Computed values

Li₇Sc₃Zr₃S₁₃ (space group P3m1, no. 156) was studied in r2SCAN, where its net magnetic moment equals 0.00 μB per formula unit.
Within PBE, FeCoB₂ (space group Amm2, no. 38) (remark: other calculations of this phase find no net moment) is found to have a magnetic moment of 0.74 μB per formula unit.